- CuAgF4 (#14): r2SCAN+rVV10 total magnetic moment per formula unit 2.00 μB
- NpY2CeO8 (#47): r2SCAN meta-GGA total magnetic moment per formula unit 1.00 μB